First-principles data

FeLuNO (space group P4/mmm); OFR2; unit cell volume (4 atoms): 46.36 Å³
CuGaInO₄ (space group R3m); MACE-MPA-0 (machine-learned potential); unit cell volume (hexagonal axes, Z = 3): 252.9 Å³